At the r²SCAN+rVV10 level, trigonal Mg5In2S8 (P-3m1) shows a unit cell volume of 879.3 Å³, a number of atoms in the cell of 45 and a volume per atom of 19.54 Å³.

According to HSE, monoclinic TaCl5 (C2/m) has a conventional cell volume of 2574 Å³ and a number of formula units Z of 12.

At the rigid-ion Morse (force field) level, SnGeO4 (I41md) shows a unit cell volume of 256.5 Å³ and a number of formula units Z of 4.

At the HSE level, orthorhombic CaSn2Se3 (Immm) shows a cell volume of 326.3 Å³ and a number of atoms in the cell of 12.

At the LDA level, BiGaF6 (R-3) (remark: doubtful: it relaxed to a cell whose proportions differ from the given one's by over 8%) shows a cell volume (hexagonal axes, Z = 3) of 320.4 Å³.

According to LDA, Ir3RuSe8 (R-3) has a volume of the conventional unit cell (hexagonal axes, 36 atoms) of 644.8 Å³ and a volume per atom of 17.91 Å³.

According to r²SCAN, tetragonal GdCuGa3 (I4mm) has a cell volume (10 atoms) of 177.9 Å³.

At the r²SCAN level, Ti6NiAg3Al2 (I4mm) shows a cell volume V of 382.9 Å³ and a number of formula units Z of 2.

According to GGA-PBEsol, cubic Cr3Ir (Pm-3m) has a conventional cell volume (Z = 1) of 48.35 Å³ and a volume per atom of 12.09 Å³.

At the MACE-MPA-0 (machine-learned potential) level, rhombohedral Li2CoMn3O8 (R3m) shows a unit-cell volume (hexagonal axes) of 431.8 Å³ and a number of atoms in the cell of 42.

At the r²SCAN+rVV10 level, tetragonal SnGeSe2 (P4mm) shows a unit cell volume of 104.1 Å³, a number of formula units Z of 1 and a volume per atom of 26.02 Å³.

According to LDA, orthorhombic RhPt2Zn (Cmmm) has a unit-cell volume (8 atoms) of 110.6 Å³ and a volume per atom of 13.82 Å³.